Calculated properties

Q: What does r²SCAN+U give for Nb3MoO8 (Cm)?
A: The average QTAIM charge of Nb is 2.59 e, the average QTAIM charge of Mo is 2.03 e and the average QTAIM charge of O is -1.23 e.

Task: estimate the r2SCAN meta-GGA result for Nb5Rh4Ir (P4/mmm).
Answer: average QTAIM charge of Nb 1.07 e, average QTAIM charge of Rh -1.04 e and average QTAIM charge of Ir -1.22 e

Q: What does r²SCAN+rVV10 give for Sc2HBr3 (C2/m)?
A: The average QTAIM charge of Sc is 1.52 e, the average QTAIM charge of H is -0.87 e and the average QTAIM charge of Br is -0.73 e.

Task: estimate the r2SCAN meta-GGA result for Sc6NiP2 (P-62m).
Answer: average QTAIM charge of Sc 1.27 e, average QTAIM charge of Ni -3.13 e and average QTAIM charge of P -2.26 e

Q: What does r2SCAN meta-GGA give for Nb5Bi4 (I4/m)?
A: The average QTAIM charge of Nb is 0.56 e and the average QTAIM charge of Bi is -0.70 e.

Q: What does r2SCAN meta-GGA give for Sr9Ge3N2 (P-3m1)?
A: The average QTAIM charge of Sr is 1.26 e, the average QTAIM charge of Ge is -2.33 e and the average QTAIM charge of N is -1.99 e.

Task: estimate the r²SCAN+rVV10 result for C9H15F6N3O3PRe (P21).
Answer: average QTAIM charge of N -1.11 e, average QTAIM charge of H 0.14 e, average QTAIM charge of Re 1.52 e, average QTAIM charge of C 0.48 e, average QTAIM charge of P 4.00 e and average QTAIM charge of O -1.22 e

Q: What does r2SCAN meta-GGA give for Ca2MgPt4Sb3 (P-4m2)?
A: The average QTAIM charge of Ca is 1.47 e, the average QTAIM charge of Mg is 1.57 e, the average QTAIM charge of Pt is -1.32 e and the average QTAIM charge of Sb is 0.26 e.

Task: estimate the r2SCAN meta-GGA result for NdTeF (P4/nmm).
Answer: average QTAIM charge of Nd 1.98 e, average QTAIM charge of Te -1.11 e and average QTAIM charge of F -0.87 e

Q: What does r²SCAN+rVV10 give for Ag2GeBr4 (Fdd2)?
A: The average QTAIM charge of Ag is 0.53 e, the average QTAIM charge of Ge is 0.99 e and the average QTAIM charge of Br is -0.51 e.

Task: estimate the r²SCAN+rVV10 result for AgPS4 (P-1).
Answer: average QTAIM charge of Ag 0.62 e, average QTAIM charge of P 1.69 e and average QTAIM charge of S -0.58 e

Q: What does r²SCAN+rVV10 give for Sr2GeP2 (P21/c)?
A: The average QTAIM charge of Sr is 1.43 e, the average QTAIM charge of Ge is 0.02 e and the average QTAIM charge of P is -1.43 e.

Task: estimate the r2SCAN meta-GGA result for Sc2P3N7 (P-421m).
Answer: average QTAIM charge of Sc 2.04 e, average QTAIM charge of P 3.62 e and average QTAIM charge of N -2.13 e

Task: estimate the r2SCAN meta-GGA result for Y6MgSn2S14 (P3).
Answer: average QTAIM charge of Y 2.06 e, average QTAIM charge of Mg 1.69 e, average QTAIM charge of Sn 1.63 e and average QTAIM charge of S -1.24 e

Task: estimate the r2SCAN meta-GGA result for Y4AlSb (F-43m).
Answer: average QTAIM charge of Y 1.07 e, average QTAIM charge of Al -2.10 e and average QTAIM charge of Sb -2.13 e

Task: estimate the r2SCAN meta-GGA result for VMnFe6 (Pm-3).
Answer: average QTAIM charge of V 0.77 e, average QTAIM charge of Mn 0.16 e and average QTAIM charge of Fe -0.15 e

Q: What does r2SCAN meta-GGA give for Zr2Ag4Zn3 (Fmmm)?
A: The average QTAIM charge of Zr is 1.52 e, the average QTAIM charge of Ag is -0.56 e and the average QTAIM charge of Zn is -0.27 e.

Task: estimate the r²SCAN+rVV10 result for CrTeBr (P3m1).
Answer: average QTAIM charge of Cr 1.12 e, average QTAIM charge of Te -0.51 e and average QTAIM charge of Br -0.62 e

Q: What does r2SCAN meta-GGA give for Sc4Zr2Sn3N3 (C2/c)?
A: The average QTAIM charge of Sc is 1.57 e, the average QTAIM charge of Zr is 1.53 e, the average QTAIM charge of Sn is -1.09 e and the average QTAIM charge of N is -2.02 e.

Q: What does r2SCAN meta-GGA give for Ca2AgO2(AsO4) (Cmc21)?
A: The average QTAIM charge of Ag is 1.18 e, the average QTAIM charge of Ca is 1.64 e, the average QTAIM charge of As is 2.78 e and the average QTAIM charge of O is -1.21 e.

Q: What does r2SCAN meta-GGA give for PdInGa3 (P21/m)?
A: The average QTAIM charge of Pd is -0.87 e, the average QTAIM charge of In is 0.30 e and the average QTAIM charge of Ga is 0.19 e.

Q: What does r2SCAN meta-GGA give for Nb2WMn (Fm-3m)?
A: The average QTAIM charge of Nb is 0.61 e, the average QTAIM charge of W is -1.02 e and the average QTAIM charge of Mn is -0.20 e.

Task: estimate the r2SCAN meta-GGA result for Ta2Ru5GaB2 (P4/mbm).
Answer: average QTAIM charge of Ta 1.48 e, average QTAIM charge of Ru -0.57 e, average QTAIM charge of Ga 0.39 e and average QTAIM charge of B -0.26 e

Q: What does r2SCAN meta-GGA give for Tl2U3HfO12 (R-3m)?
A: The average QTAIM charge of Tl is 0.84 e, the average QTAIM charge of U is 3.04 e, the average QTAIM charge of Hf is 2.77 e and the average QTAIM charge of O is -1.13 e.